At the DFT-r2SCAN level, Ir2SiSn2 (P6_3/mmc) shows a unit cell volume of 191.4 Å³ and a number of atoms in the cell of 10.
According to r2SCAN+U, F5MnNa (Immm) has a volume of the unit cell of 191.5 Å³ and a number of atoms in the cell of 14.
At the DFT-HSE06 level, Zr2SnC MAX phase (P63/mmc) shows a unit-cell volume (8 atoms) of 142.8 Å³.
According to r2SCAN+U, Ba9Ca3Fe8La4O30 (P1) has a conventional cell volume (54 atoms) of 826.2 Å³.
According to DFT-r2SCAN, GaAl (P4/nmm) has a conventional cell volume of 66.76 Å³ and a number of formula units Z of 2.
At the rev-vdW-DF2 level, Be2Br3Cl (Cm) shows a conventional cell volume of 301.3 Å³, a number of formula units Z of 2 and a volume per atom of 25.11 Å³.
At the DFT (LDA) level, Pb3Se4Sn (C2/m) shows a unit cell volume (16 atoms) of 434.3 Å³.
At the SevenNet-l3i5 (machine-learned potential) level, GeHfO8V2 (P-4m2) shows a volume of the conventional unit cell (Z = 1) of 124.8 Å³.